DFT results

Ni2AlP (space group No. 14); DFT (PBEsol); bulk modulus: 166 GPa
LaRu2GeP (space group No. 107); DFT (r2SCAN); bulk modulus: 126 GPa